Crystal & Symmetry & System & Method & Remark & Result \\
\hline
AgCu2TeSe4 & I-42m, No. 121 & - & r2SCAN+rVV10 & - & unscreened free-carrier plasma energy ħω_p 2.04 eV; minimum Drude plasma frequency over polarization directions 1.98 eV; lowest plasmon energy 16.43 eV; solar absorptance at zero transmittance 58 %; daylight transmittance of a 10 nm film 37 %; hyperbolic spectral bandwidth Δ(ħω) 0.00 eV \\
elemental sulfur (S) & I4/mmm, No. 139 & - & HSE06+D3(BJ) & - & mean density of states in a window of roughly ±0.2 eV centred on EF 0.244 states/eV per atom; average band velocity magnitude at EF 11.53 10⁵ m/s \\
ordered Zr0.5Ti0.5O2 & C2/m, No. 12 & - & r2SCAN & - & elastic tensor component C11 283 GPa; elastic tensor component C12 121 GPa; elastic tensor component C13 124 GPa; elastic tensor component C22 248 GPa; elastic tensor component C23 121 GPa; elastic tensor component C33 335 GPa \\
ZnS2O6F2 & P-3, No. 147 & - & r2SCAN+rVV10 shifted to the HSE06 gap & - & direct absorption onset at α = 1 μm⁻¹ 8.53 eV; calculated blueshift of the absorption onset from the bandgap 1.16 eV; direct absorption onset at α = 10 μm⁻¹ 9.15 eV; direct absorption coefficient at 589 nm 0.00 per μm; η_max of an ideal 0.5 μm thick solar cell (direct transitions only) 0.0 % \\
KSmSe2 & R-3m & - & r2SCAN+rVV10 & - & maximum phonon wavenumber 208 cm^-1; highest Γ-point LO phonon wavenumber 208 cm^-1; average phonon frequency ⟨ω⟩ 123 cm^-1; Debye temperature from the first moment of the phonon density of states 235 K; widest gap in the phonon density of states 0 cm^-1; zero-point energy 22.8 meV per atom \\
Cu3Mo2O8(OH)2 & P-1, No. 2 & - & r2SCAN+U & - & Curie–Weiss θ 3.3 K \\
LaRhPtSn2 & P4/nmm, No. 129 & - & r2SCAN & - & lanthanum 5d density of states at the Fermi energy per eV per lanthanum atom 0.66; lanthanum 4f density of states at the Fermi energy per eV per lanthanum atom 0.071; rhodium 4d density of states at the Fermi energy per eV per rhodium atom 0.59; platinum 5d density of states at the Fermi energy per eV per platinum atom 0.17; tin 5s density of states at the Fermi energy per eV per tin atom 0.027; tin 5p density of states at the Fermi energy per eV per tin atom 0.30 \\
ScInN2 & R3m & -1.5% biaxial strain in the (0001) plane & HSE06 & - & calculated Eg (direct) 2.336 eV \\
Ti5ON4 & Immm, No. 71 & - & r2SCAN & metallic, and in good metals electrons carry most of the heat & Wiedemann–Franz estimate of the electron thermal conductivity in PBEsol at 300 K 30 W/(m·K); ratio of bulk modulus to shear modulus 1.62; longitudinal sound velocity 9.70 km s⁻¹; sound velocity vT (shear mode) 5.65 km s⁻¹; average sound speed v_avg 6.26 km s⁻¹; Debye temperature θD 879 K; κ_min 2.6 W/(m·K) \\
Mg4Ni3Cu & P4/mmm, No. 123 & - & r2SCAN & - & position of the reflectivity dip 560 nm; reflectance at the dip 54 % \\
AgIn5S8 & F-43m & S vacancy, site 16e at 0.87 0.87 0.87 & r2SCAN with HSE06 band edges & further charges may be stable & double donor level (+/2+) above Ev 0.90 eV; double donor level (+/2+) below Ec 0.05 eV; donor level (0/+) above Ev 0.94 eV; donor level (0/+) below Ec 0.01 eV \\
Ti2FeIr & P4/mmm, No. 123 & - & PBEsol & - & total magnetic moment per atom 0.2 μ_B/atom \\